- ScHfFe<sub>3</sub>Al (P6<sub>3</sub>mc): DFT-r2SCAN average energy of a set of vacancies 2.74 eV
- TiNi<sub>6</sub>Zn (Cmmm): DFT-r2SCAN average energy of a set of vacancies 1.22 eV
- WIr2 (P21/m): DFT-r2SCAN average energy of a set of vacancies 2.46 eV
- Ti<sub>3</sub>Si (P4<sub>2</sub>/n): DFT-r2SCAN average energy of a set of vacancies 2.63 eV
- MnPd2 (Pnma): DFT-r2SCAN average energy of a set of vacancies 1.52 eV
- Ba<sub>4</sub>Sb<sub>3</sub> (I-43d): r2SCAN+rVV10 average energy of a set of vacancies 0.17 eV
- Sc<sub>5</sub>MgAl<sub>4</sub> (P4/mmm): DFT-r2SCAN average energy of a set of vacancies 1.13 eV
- Y<sub>5</sub>Sn<sub>3</sub> (P6<sub>3</sub>/mcm): DFT-r2SCAN average energy of a set of vacancies 1.83 eV
- RuCuBe<sub>2</sub> (P4/mmm): DFT-r2SCAN average energy of a set of vacancies 1.80 eV
- SrPd<sub>2</sub>Pt<sub>3</sub> (P6/mmm): DFT-PBEsol average energy of a set of vacancies 1.77 eV